Ra2MnCl6 (R-3) was studied in r²SCAN+U, where its ρ equals 4.75 g/cm³ and its E$_{hull}$ (compound itself excluded from the hull) equals 24 meV atom⁻¹. Th$_3$ON$_3$Br (Cmcm) was studied in r²SCAN+rVV10, where its ρ equals 8.56 g/cm³, its E$_{hull}$ (compound itself excluded from the hull) equals 21 meV atom⁻¹ and its cohesion energy equals 7.18 eV atom⁻¹. Within r²SCAN+rVV10, Ca2BeWN4 (C2) is found to have a ρ of 5.28 g/cm³, an E$_{hull}$ (compound itself excluded from the hull) of 5 meV atom⁻¹ and a cohesion energy of 5.61 eV atom⁻¹. Within r²SCAN+rVV10, Ca2Pb(TeO3)3 (P21/c) is found to have a ρ of 5.17 g/cm³, an E$_{hull}$ (compound itself excluded from the hull) of 35 meV atom⁻¹ and a cohesion energy of 4.56 eV atom⁻¹. Within r²SCAN+rVV10, K$_2$HfI$_6$ (C2/m) is found to have a ρ of 4.62 g/cm³, an E$_{hull}$ (compound itself excluded from the hull) of 16 meV atom⁻¹ and a cohesion energy of 3.26 eV atom⁻¹. BaSiO$_2$Cl$_2$ (P6$_3$/mmc) was studied in r²SCAN+rVV10, where its ρ equals 3.23 g/cm³, its E$_{hull}$ (compound itself excluded from the hull) equals 53 meV atom⁻¹ and its cohesion energy equals 5.55 eV atom⁻¹. Within r2SCAN meta-GGA, Rb$_2$LiAlF$_6$ (P$\bar{3}$m1) is found to have a ρ of 3.63 g/cm³ and a cohesion energy of 4.64 eV atom⁻¹. Nd$_3$NiPd$_2$Sn$_3$ (P$\bar{6}$2m) was studied in DFT (PBE), where its ρ equals 8.59 g/cm³, its E$_{hull}$ (compound itself excluded from the hull) equals -15 meV atom⁻¹ and its DOS at the Fermi level equals 0.34 per eV per atom. Co$_3$BeB$_4$ (Pm) was studied in DFT (PBE), where its ρ equals 6.22 g/cm³, its E$_{hull}$ (compound itself excluded from the hull) equals 35 meV atom⁻¹, its cohesion energy equals 5.75 eV atom⁻¹ and its DOS at the Fermi level equals 0.43 per eV per atom. Cr$_2$O$_3$ (R32) was studied in r²SCAN+U, where its ρ equals 5.21 g/cm³ and its E$_{hull}$ (compound itself excluded from the hull) equals 71 meV atom⁻¹. As measured, Cr2O3 (corundum, R-3c) has a density of 5.25 g/cm³. Within r²SCAN+rVV10, Heusler ScAg$_2$In is found to have a ρ of 8.27 g/cm³, an E$_{hull}$ (compound itself excluded from the hull) of -46 meV atom⁻¹, a cohesion energy of 3.65 eV atom⁻¹ and a DOS at the Fermi level of 0.37 per eV per atom. Rb$_2$LiNbO$_4$ (P2$_1$) was studied in r2SCAN meta-GGA, where its ρ equals 3.95 g/cm³ and its cohesion energy equals 5.04 eV atom⁻¹. Within DFT (PBE), FeS3 (Pnnm) is found to have a ρ of 4.00 g/cm³, an E$_{hull}$ (compound itself excluded from the hull) of 109 meV atom⁻¹, a cohesion energy of 3.81 eV atom⁻¹ and a DOS at the Fermi level of 0.52 per eV per atom. Within r2SCAN meta-GGA, LaIr$_3$Ge$_2$ (P6/mmm) is found to have a ρ of 13.46 g/cm³, an E$_{hull}$ (compound itself excluded from the hull) of 0 meV atom⁻¹, a cohesion energy of 6.23 eV atom⁻¹ and a DOS at the Fermi level of 0.22 per eV per atom. Within r²SCAN+U, MnFeO4 (I41md) is found to have a ρ of 5.04 g/cm³ and an E$_{hull}$ (compound itself excluded from the hull) of 88 meV atom⁻¹. Within r²SCAN+rVV10, CaAl2Si2-type BaCd$_2$As$_2$ is found to have a ρ of 6.25 g/cm³, an E$_{hull}$ (compound itself excluded from the hull) of -87 meV atom⁻¹ and a cohesion energy of 3.00 eV atom⁻¹.